Crystal, Symmetry, Theory, Result
SrRh2O6, P-31m, DFT-HSE06, theoretical band-gap energy 1.08 eV
Pd3CuAl4, R3, DFT-r2SCAN, bare conduction-electron plasma energy Ep 4.83 eV; unscreened plasma energy (minimum over polarisation directions) 4.41 eV; position of the lowest plasmon resonance 17.98 eV; solar absorptance of an opaque sample 44 %; VLT (10 nm film) 26 %; width of the hyperbolic region 0.00 eV